First-principles data

We ran r2SCAN on TiNb3Ga4 [Pmn21] and found that its average interband contribution to Im(ε) in the 800–2500 nm range is 46.